crystal  symmetry  functional  remark  wavenumber of the lowest-lying optical phonon at the Brillouin zone centre (negative if imaginary) [cm-1]
Ti3GeO8  Pmmm  r2SCAN  doubtful: two programs disagree under PBEsol  -60.64
CaPdSn  P21/c  MACE-MPA-0 (machine-learned potential)  -  44.37